First-principles data

ZrGeO$_{4}$ (I4$_{1}$/a) by vdW-DF3-opt2 -> unit cell volume 253.8 Å³, number of atoms in the cell 24
HgZn$_{3}$Mg$_{2}$O$_{6}$ (C2) by MACE-MPA-0 (machine-learned potential) -> unit cell volume 260.9 Å³, number of atoms in the cell 24
AlTa$_{2}$C (Cm) by PET-MAD-S 1.6 (machine-learned potential) -> unit cell volume 114.3 Å³, number of formula units Z 2
AuMgF$_{4}$ (P2$_{1}$/c) by MS1 -> unit cell volume 153.3 Å³, number of atoms in the cell 12, volume per atom 12.78 Å³
FeTiLa$_{2}$O$_{6}$ (P4/mmm) by PET-OMat-S (machine-learned potential) -> volume of the conventional unit cell (10 atoms) 122.1 Å³
Cu$_{8}$Pt (P-3m1) by DFT-r2SCAN -> unit cell volume (36 atoms) 430.9 Å³
ZnSnP2 (P-4m2) by DFT-r2SCAN -> volume of the unit cell (Z = 1) 90.28 Å³, volume per atom 22.57 Å³
rhombohedral Al4C3 (R-3m) by PBE+D3(BJ) -> cell volume (hexagonal axes) 241.2 Å³, number of formula units Z 3, volume per atom 11.49 Å³
Cs2CuCl3Br (I4mm) by DFT (LDA) -> unit-cell volume (Z = 2) 392.8 Å³, volume per atom 28.06 Å³
NiCo (P-6m2) by DFT-r2SCAN -> cell volume V 21.18 Å³, number of formula units Z 1, volume per atom 10.59 Å³
Al$_{2}$La (P4$_{2}$/mmc) by DFT-r2SCAN -> unit cell volume 617.3 Å³, number of formula units Z 8, volume per atom 25.72 Å³
Al$_{4}$In$_{2}$Se$_{5}$S (Cm) by rVV10 -> conventional cell volume (24 atoms) 642.3 Å³
Y$_{2}$GeBr$_{2}$ (R-3m) by r2SCAN+rVV10 -> cell volume V (hexagonal axes, 15 atoms) 431.1 Å³
Cs3Cu4Se4 (C2/m) by DFT-PBE -> unit-cell volume (Z = 2) 639.3 Å³
B2 AlRu by DFT (LDA) -> cell volume V (2 atoms) 25.88 Å³
HgSnS$_{2}$ (P3m1) by DFT-PBEsol -> unit cell volume 105.7 Å³, number of atoms in the cell 4
Rb2SnI6 (Fm-3m) by DFT-PBE -> unit cell volume (36 atoms) 1675 Å³, volume per atom 46.53 Å³
GaInTe$_{2}$ (I222) by DFT-PBEsol -> unit-cell volume 451.2 Å³, number of formula units Z 4
WFeS3Se (P3m1) by rev-vdW-DF2 -> volume of the conventional unit cell 105.6 Å³, number of atoms in the cell 6
Al$_{2}$Si$_{2}$O$_{7}$ (C2/m) by DFT-HSE06 -> conventional cell volume 214.1 Å³, number of atoms in the cell 22
Ti$_{2}$SrBaO$_{6}$ (R3m) by rigid-ion Morse (force field) (remark: doubtful) -> cell volume (hexagonal axes, 30 atoms) 373.9 Å³
Pt$_{7}$Pd$_{2}$CaSr$_{2}$ (R-3m) by DFT-r2SCAN -> cell volume V (hexagonal axes) 682.6 Å³, number of formula units Z 3, volume per atom 18.96 Å³
ScLaCdO$_{4}$ (I4mm) by DFT-PBEsol -> unit cell volume 198.7 Å³, number of atoms in the cell 14, volume per atom 14.19 Å³
Co$_{2}$BaNaO$_{4}$ (I-4) by r2SCAN+U -> cell volume (16 atoms) 226.4 Å³